DFT-r2SCAN run on amorphous Zr₁₆.₆₇Si₁₆.₆₇O₆₆.₆₇, point defect P_{Si}, average over sites, Fermi level at the valence band maximum, elemental references black phosphorus and silicon (remark: the same calculation in HSE06 failed its lab check; a learned potential made the glass) finished: formation energy (charge +1) = -0.42 eV, formation energy (charge 0) = 3.48 eV, formation energy (charge -1) = 6.29 eV
DFT-r2SCAN run on amorphous Sc₄₀O₆₀, point defect H_{O}, site-averaged, EF − E_VBM = 0, reservoirs: H₂ molecules and O₂ molecules (remark: the same calculation in HSE06 failed its lab check; a learned potential made the glass) finished: formation energy (charge +1) = 2.08 eV, formation energy (charge 0) = 6.02 eV, formation energy (charge -1) = 10.03 eV
DFT-HSE06 run on amorphous ZnSnO3, Cl on O's site, mean over sites, Fermi level at the valence band's top, against Cl2 molecules and O2 molecules (remark: this method failed its lab check; a learned potential made the glass) finished: formation energy (charge +1) = -0.52 eV
DFT-r2SCAN run on amorphous Hf₃₃.₃₃O₆₆.₆₇, point defect Tiᵢ, averaged over sites, EF = E_VBM, μ_Ti from ω-Ti (remark: the same calculation in HSE06 failed its lab check; a learned potential made the glass) finished: formation energy (charge +4) = -10.98 eV, formation energy (charge +3) = -8.72 eV, formation energy (charge +2) = -5.60 eV, formation energy (charge +1) = -2.05 eV, formation energy (charge 0) = 1.82 eV
DFT-r2SCAN run on amorphous La₄₀O₆₀, point defect Coᵢ, averaged over sites, Fermi level at top of valence band, cobalt in equilibrium with its fcc metal (remark: the same calculation in HSE06 failed its lab check; a learned potential made the glass) finished: formation energy (charge +4) = -4.25 eV, formation energy (charge +3) = -4.04 eV, formation energy (charge +2) = -3.01 eV, formation energy (charge +1) = -0.73 eV, formation energy (charge 0) = 2.24 eV